First-principles data

formula	space group	functional	result
tetragonal Pt-Zn-Ga compound Pt9Zn2Ga	P4/mmm	r2SCAN meta-GGA	Fermi-level density of states 0.77 per eV per atom
monoclinic barium gallium bromide (Ba6GaBr5)	C2/m	r2SCAN+rVV10	number of electrons in occupied 5p states per Ba atom 5.9; centroid of the occupied Ba 5p PDOS (EF = 0) -14.90 eV; number of electrons in occupied 4s states per Ga atom 1.6; centroid of the occupied Ga 4s PDOS (EF = 0) -5.13 eV; number of electrons in occupied 4p states per Ga atom 3.9; centroid of the occupied Ga 4p PDOS (EF = 0) -0.66 eV